Computed values

- Au₄Ge₂Bi₃ [P1̄, No. 2]: r²SCAN colour CIELAB (L*) 88, colour CIELAB (a*) 0.00, colour CIELAB (b*) 0.00, colour CIELAB (C*) 0.00
- Zr4CNS2 [P-3m1]: r²SCAN mean Bader charge (Zr) 1.76 e, mean Bader charge (C) -2.21 e, mean Bader charge (N) -1.99 e, mean Bader charge (S) -1.42 e
- Al₂SbAs (101) [I4̄2d, No. 122], terminated by half a layer of Al, with As beneath, from the bulk band edges: r2SCAN+rVV10 surface ionization energy 5.12 eV
- Sr3BO5 [I4/mcm]: r²SCAN absorption of a small sphere in water (400 to 700 nm) 2.0 μm²/μm³, absorption of a small sphere in water (700 to 1350 nm) 15 μm²/μm³
- Cr₂CoSe₃S [Cm, No. 8]: r²SCAN shear modulus 43.6 GPa, Young's modulus 108 GPa, Poisson ratio 0.24, density 5.58 g/cm³, hydrostatic bulk modulus 66.6 GPa, universal anisotropy index 0.46
- ReMo₂C₃ [P6̄2m, No. 189]: r²SCAN bulk modulus 391 GPa
- double perovskite calcium magnesium tungstate: derived from HSE06, and from the study of self-trapping (r2SCAN, with the carrier's self-interaction removed), with any spin-orbit correction calculated band gap, with any spin-orbit shift, less the depth of the self-trapped electron's level 3.39 eV
- AlCoLa₂O₆ [R3̄, No. 148], p-type carriers: r2SCAN+U + SOC highest power factor over relaxation time (300 K) 27 ×10¹⁰ W/(m K² s), highest power factor over relaxation time (600 K) 38 ×10¹⁰ W/(m K² s), highest power factor over relaxation time (900 K) 38 ×10¹⁰ W/(m K² s)
- GdCCl [C2/m]: r2SCAN+rVV10 field gradient Vzz (Gd) -12.2 ×10²¹ V/m², field gradient's asymmetry (Gd) 0.27, quadrupole coupling size (Gd) 375 MHz, highest NQR line (Gd) 190 MHz, field gradient Vzz (C) -4.68 ×10²¹ V/m², field gradient's asymmetry (C) 0.06
- Sn₂In₃RhCa₃ [P6̄2m, No. 189]: r²SCAN nearest neighbours (Rh–In) 2.87 Å, nearest neighbours (In–Sn) 2.99 Å, nearest neighbours (Ca–Rh) 3.04 Å
- TlFe2AuCl8 [P-1]: r2SCAN+U+rVV10 energy above hull 71 meV/atom, density 4.10 g/cm³, formation energy with spin-orbit coupling -0.874 eV/atom
- Ga₂CaSr₂As₄ [C2/m, No. 12]: HSE06 calculated band gap 0.40 eV
- Mo₂Nb₃Ta₂ [C2/m, No. 12]: r²SCAN permittivity at 633 nm (ε1) -2.6, permittivity at 633 nm (ε2) 23
- NbC₈ [P6/mmm, No. 191]: linear response in PBEsol electron-phonon coupling λ 0.50
- Sr₂CN₂Cl₂ [C2/m, No. 12], calculated at 600 K: r²SCAN cubic forces at classical thermal displacements percent of harmonic 23
- KIO₃ (potassium iodate) [R3, No. 146]: r²SCAN powder d 8.77 pm/V, largest d with pump and harmonic polarised alike 11.7 pm/V, Miller ratio 0.757 pm/V
- GaMnLaO₅ [Pbam, No. 55]: r2SCAN+U electrons per atom (filled shells, Ga 4s) 0.5, band centre from the valence band top (filled shells, Ga 4s) -5.47 eV, electrons per atom (filled shells, Ga 4p) 0.7, band centre from the valence band top (filled shells, Ga 4p) -3.32 eV, electrons per atom (filled shells, O 2p) 4.9, band centre from the valence band top (filled shells, O 2p) -2.25 eV
- Al₂CS [P4̄m2, No. 115]: r²SCAN mean electron effective mass 0.27 electron masses
- LaCm₃(PO₄)₄ [Cm, No. 8]: r2SCAN shifted to the HSE06 gap onset of direct absorption at 1 per μm 6.96 eV, calculated onset above band gap 0.04 eV, onset of direct absorption at 10 per μm 7.22 eV, direct absorption at 589 nm 0.00 per μm, efficiency of an ideal solar cell 0.5 μm thick by direct absorption 0.0 %
- FePbO₃ [Pm3̄m, No. 221]: PBEsol volume 11.2 Å³ per atom
- ZnAg₆La₂ [P3̄m1, No. 164]: r²SCAN reflectance (450 nm) 52 %, reflectance (550 nm) 62 %, reflectance (633 nm) 70 %, reflectance (650 nm) 71 %
- BeScSi [P4/nmm, No. 129]: r²SCAN net magnetic moment 0.00 μB per atom
- Ga₂PtRhCa [P4/nmm, No. 129]: r²SCAN reflectance (450 nm) 56 %, reflectance (550 nm) 64 %, reflectance (633 nm) 66 %, reflectance (650 nm) 66 %
- amorphous zirconium lanthanum silicon oxide (La/(Zr+La+Si) = 0.16, Si/(Zr+La+Si) = 0.14): r2SCAN+rVV10 (remark: a learned potential made the glass) Cahill-Pohl minimum thermal conductivity at 300 K 0.99 W/(m K), Cahill-Pohl minimum thermal conductivity at high temperature 1.1 W/(m K), longitudinal speed of sound 5.54 km/s, transverse speed of sound 2.90 km/s